First-principles data

Within DFT (r2SCAN), Ta2Pb13Sn2Se3 [P-6m2] is found to have a unit cell volume of 564.4 Å³, a number of formula units Z of 1 and a volume per atom of 28.22 Å³.
AgAlSe2 [Amm2] was studied in PET-OMat-S (machine-learned potential), where its unit-cell volume equals 828.8 Å³, its number of atoms in the cell equals 32 and its volume per atom equals 25.90 Å³.
HfSnSiGeO8 [Cmm2] was studied in MACE-MPA-0 (machine-learned potential), where its cell volume V (24 atoms) equals 255.1 Å³.
UFeAl [P-62m] was studied in PET-OMat-S (machine-learned potential), where its conventional cell volume (Z = 3) equals 147.4 Å³ and its volume per atom equals 16.38 Å³.